Compound	Space group	Method	Unit-cell volume [Å³]	Number of atoms in the cell	Volume per atom [Å³]
Ba₃Cd₂As₄	#12	PET-MAD-S 1.6+D3(BJ) (machine-learned potential)	526.9	18	29.27